First-principles data

Compound & Symmetry & Functional & DOS at the Fermi level [per eV per atom] \\
\hline
Zr$_{5}$RuCu$_{4}$ & P4/mmm & r²SCAN & 0.58 \\
CoAg$_{2}$Zn$_{5}$ & I4/mmm & r²SCAN & 0.21 \\
FePt$_{2}$ & I4/mmm & r²SCAN & 0.57 \\
HfRh$_{2}$Sn$_{2}$ & Pmmn & r²SCAN & 0.41 \\
In3Ga9Al2 & Immm & r²SCAN & 0.33 \\
TiNb$_{2}$Rh$_{3}$ & Cmmm & r²SCAN & 0.73 \\
SrNiBN & P4/nmm & r²SCAN & 0.083 \\
Ti$_{5}$Ni$_{4}$Ru & P4/mmm & r²SCAN & 1.08 \\
Sc$_{2}$Ni$_{3}$Cu & P6$_{3}$/mmc & r²SCAN & 0.51 \\
SrLa$_{3}$Fe$_{4}$O$_{12}$ & Pm & r2SCAN+U & 0.12 \\
Ba$_{2}$Pd$_{3}$GaSn$_{4}$ & P-4m2 & r²SCAN & 0.43 \\
VNi$_{2}$Al$_{5}$ & I4/mmm & r²SCAN & 0.36 \\
Ir$_{7}$Sn$_{4}$B$_{3}$ & P6$_{3}$/m & r²SCAN & 0.39 \\
Ca$_{4}$Pt & Pm-3m & r²SCAN & 0.61 \\
MgIn$_{6}$Sn$_{2}$ & P-3m1 & r²SCAN & 0.33 \\
ordered FrMg$_{0.5}$Zn$_{1.5}$F$_{6}$ & R-3m & r²SCAN & 0.27 \\